First-principles data

1. FeZn8 (I4/mmm): DFT-r2SCAN E_f 0.03 eV/atom